First-principles data

| Crystal | Case | Theory | Remark | Vertical transition level (0 → +1) relative to the valence band maximum [eV] | Energy separation from the vertical 0 → +1 level up to the conduction band edge [eV] | Vertical transition level (0 → -1) relative to the valence band maximum [eV] | Energy separation from the vertical 0 → -1 level up to the conduction band edge [eV] | Vertical transition level (-1 → 0) relative to the valence band maximum [eV] | Energy separation from the vertical -1 → 0 level up to the conduction band edge [eV] |
|---|---|---|---|---|---|---|---|---|---|
| amorphous HfSiO4 | P on Si's site, mean over sites | HSE | this method missed its lab check; a learned potential made the glass | 1.17 | 4.76 | 5.47 | 0.47 | 1.00 | 4.93 |